First-principles data

Compound & Symmetry & Case & Theory & Minimum direct G0W0 band gap (r2SCAN starting point) [eV] & E$_g$,dir − E$_g$ (G0W0 on r2SCAN) [eV] \\
\hline
ZnAl$_4$ON$_4$ & Cmc2$_1$ & - & G0W0@r²SCAN & 5.10 & 0.02 \\
LaSnSbO6 & No. 149 & start: r²SCAN & G0W0@r²SCAN & 5.91 & 0.15 \\
Ta$_2$Mo$_2$O$_{11}$ & R-3m & - & G0W0@r²SCAN & 4.58 & 0.01 \\